Calculated properties

hafnium trisulphide (space group P2₁/m, no. 11) by r2SCAN+rVV10 -> volumetric mass density 5.58 g cm⁻³, energy relative to competing phases -39 meV per atom, cohesive energy 5.37 eV/atom [lab value: density 5.7 g/cm³]
SrW₂O₆ (space group Pnma, no. 62) by r2SCANh -> volumetric mass density 7.81 g cm⁻³, energy relative to competing phases 82 meV per atom
NaCaMgSbTe (space group P3m1, no. 156) by r2SCAN -> volumetric mass density 3.75 g cm⁻³, energy relative to competing phases 73 meV per atom, cohesive energy 3.03 eV/atom
AgNi₂SeO₆ (space group P1, no. 1) by r2SCAN+U -> volumetric mass density 6.27 g cm⁻³, energy relative to competing phases 116 meV per atom
Sr6GaRu2O12 (space group C2/m) by r2SCAN -> volumetric mass density 5.72 g cm⁻³
Hf₂CGe (space group R3m, no. 160) by r2SCAN -> volumetric mass density 11.55 g cm⁻³, average distance from each atom to its closest neighbor 2.414 Å, cell length a 3.273 Å, length of lattice vector c 20.54 Å, ⟨d⟩ from the Ge site to its 13 NNs 3.104 Å
Ge₃₈Sb₆Te₂₉Se₂₇ glass by r2SCAN+rVV10 (remark: a learned potential made the glass) -> specific mass 5.16 g cm⁻³
60.1SiO₂-16.8La₂O₃-13.3Nb₂O₅-9.8Bi₂O₃ glass (mol%) by r2SCAN+rVV10 (remark: a learned potential made the glass) -> specific mass 4.80 g cm⁻³
SnO2 (space group P3121) by r2SCAN -> volumetric mass density 5.00 g cm⁻³, energy relative to competing phases 421 meV per atom, cohesive energy 4.43 eV/atom [lab value: SnO2 (P42/mnm): cohesive energy 1381.1 kJ/mol, or 4.7714 eV per atom (standard enthalpy of atomisation at 298 K); SnO2 (cassiterite, P42/mnm): density 6.95 g/cm³ (single crystal)]
Ag₃RhF₇ (space group Cm, no. 8) by r2SCAN -> volumetric mass density 6.06 g cm⁻³
38.9Al₂O₃-36.1SiO₂-25ZnO glass (mol%) by r2SCAN+rVV10 (remark: a learned potential made the glass) -> gravimetric density 3.247 g cm⁻³, modulus of elasticity in tension 113.770 GPa, average cation coordination 4.340, mean bond length 1.797 Å, formation energy per atom (E_form) -2.893 eV/atom
KDyO₂ (space group R3̄m, no. 166) by r2SCAN -> volumetric mass density 6.07 g cm⁻³, energy relative to competing phases -154 meV per atom [lab value: density 5.95 g/cm³ (α-NaFeO2 type, powder, directly measured, not X-ray density)]
Ni4Ga3Al (space group Cm), no spin by r2SCAN -> volumetric mass density 7.43 g cm⁻³, cohesive energy 4.24 eV/atom, N(EF) 0.389 per eV per atom
Co₂₁PdAl₁₇Te₂ (space group I4mm, no. 107) by r2SCAN -> volumetric mass density 6.76 g cm⁻³, energy relative to competing phases 56 meV per atom, cohesive energy 4.54 eV/atom, N(EF) 0.31 per eV per atom
platinous sulfide (space group P4₂/m, no. 84) by r2SCAN -> volumetric mass density 10.96 g cm⁻³, energy relative to competing phases 36 meV per atom, cohesive energy 4.83 eV/atom [lab value: PtS (P42/mmc): cohesive energy 4.83 eV per atom; PtS (tetragonal, P42/mmc): density 10.25 g/cm³ (298 K)]
26.6La₂O₃-49.4ZrO₂-24.1HfO₂ glass (mol%) by r2SCAN+rVV10 (remark: a learned potential made the glass) -> gravimetric density 6.463 g cm⁻³, modulus of elasticity in tension 107.231 GPa, average cation coordination 6.526, mean bond length 2.278 Å, formation energy per atom (E_form) -3.715 eV/atom
In₁₆P₁₂Te₇₂ glass by r2SCAN+rVV10 (remark: a learned potential made the glass) -> specific mass 5.47 g cm⁻³
wurtz-stannite Ag2HgGeS4 (space group Pmn21) by r2SCAN+rVV10 -> volumetric mass density 5.64 g cm⁻³, energy relative to competing phases -3 meV per atom, cohesive energy 3.21 eV/atom [lab value: Ag2HgGeS4 (orthorhombic): density 5.629 g/cm³ (calculated from X-ray cell)]
LaMg₄Ir (space group P6̄2m, no. 189) by r2SCAN -> volumetric mass density 5.17 g cm⁻³, energy relative to competing phases 56 meV per atom, cohesive energy 3.28 eV/atom, N(EF) 0.73 per eV per atom
Fe₃TiO₆ (space group Cm, no. 8) by r2SCAN+U -> volumetric mass density 4.75 g cm⁻³, energy relative to competing phases 98 meV per atom
SrPd₂GaSb (space group P4/nmm, no. 129) by r2SCAN -> volumetric mass density 7.56 g cm⁻³
LiMg₆CrV₆O₁₄ (space group R3̄, no. 148) by r2SCAN+U -> volumetric mass density 4.57 g cm⁻³, energy relative to competing phases 37 meV per atom
non-crystalline Zr₆₅Cu₃₅ by r2SCAN (remark: a learned potential made the glass) -> specific mass 7.07 g cm⁻³
81.7TiO₂-13.6SiO₂-4.7Ta₂O₅ glass (mol%) by r2SCAN+rVV10 (remark: a learned potential made the glass) -> gravimetric density 4.155 g cm⁻³, modulus of elasticity in tension 110 GPa, average cation coordination 5.36, mean bond length 1.905 Å, formation energy per atom (E_form) -3.21 eV/atom